tetragonal AlCoCuRu (I4/mmm) by r²SCAN (remark: another spin order may be lower) → total magnetic moment 2.46 μB per formula unit
cubic Co3LaO12Rh4 (Im-3) by PBE+U (remark: another spin order may be lower) → total spin moment 2.02 μB per formula unit
CrB-type AlHf (Cmcm) by r²SCAN → magnetic moment 0.00 μB per formula unit
NiMnCr4Se8 (F-43m) by LDA (remark: doubtful; another spin order may be lower) → total spin moment 15.01 μB/formula unit
tetragonal Co3Ta (I4/mmm) by PBEsol → magnetic moment 2.01 μB per formula unit
rhombohedral F48Se7Ta (R-3) by HSE06+D3 (remark: the magnetic order is undecided) → total magnetic moment per formula unit 1.00 μB
rhombohedral In2MnMoO6 (R3) by rSCAN (remark: another spin order may be lower) → magnetic moment per formula unit 7.0 μB
trigonal Mn2O6Ti (P-31m) by mTASK (remark: not the ground state) → magnetic moment 6.00 μB/formula unit
Tl2MnF5 (P4/mmm) by r2SCAN+U → magnetic moment per formula unit 0.00 μB
triclinic Ba2NiO7Sn2 (P1) by r²SCAN (remark: another spin order may be lower) → net magnetic moment 2.00 μB per formula unit
rhombohedral AlLa2O6Ru (R-3) by PBEsol (remark: other calculations of this phase find no net moment) → net magnetic moment 1.00 μB/formula unit
AlOsO4 (P-1) by r²SCAN → magnetic moment per formula unit 0.00 μB